r2SCAN predicts that Na2AuSb in Cmcm has a magnetic moment of 0.0 Bohr magnetons per atom.